With PBEsol+DMFT, we obtain for a (100)-oriented surface of β-molybdenum digermanide (MoGe2) [I4/mmm] (6.6 Å thick film) a γ of 7.602 mJ/(mol K²).